film of CuAu(101) on Mg-terminated cubic perovskite-type KMgF₃(001) by r²SCAN+rVV10 -> equilibrium interface separation deq 2.48 angstrom
Fe(110) on SrO-ended SrTiO3(001) (cubic perovskite structure) by r²SCAN+rVV10 -> equilibrium interface separation deq 2.38 angstrom